Computed values

formula  space group  system  theory  static dielectric constant
Bi2Sn3Te6  R-3m  -  r²SCAN and r²SCAN+rVV10  291.0
BeAg2GeS4  I-4, No. 82  sheared by +1.12% between the [110] and [001] axes  PBEsol  10.2
BaLa2BeO5  P21/c  -  r2SCAN  22.0
InGeSbO$_6$  P4$_2$nm, No. 102  -  r2SCAN  12.6